Simulation summary

SSeSn$_2$ (space group No. 11); r²SCAN+rVV10; hole density of states mass: 0.53 m_e; effective density of valence states at 300 K: 9.7e+18 per cm³; distance to the next valence band: 0.24 eV
BrF$_2$In (space group No. 12); r²SCAN+rVV10; hole density of states mass: 7.4 m_e; effective density of valence states at 300 K: 5.1e+20 per cm³; distance to the next valence band: 0.05 eV
Mn2NbTe3 (space group P21/m); r²SCAN+rVV10; hole density of states mass: 1.0 m_e; effective density of valence states at 300 K: 2.7e+19 per cm³; distance to the next valence band of its spin: 0.05 eV
CuRuBr6 (space group C2/m); r²SCAN+rVV10; hole density of states mass: 5.8 m_e; effective density of valence states at 300 K: 3.5e+20 per cm³; distance to the next valence band of its spin: 0.00 eV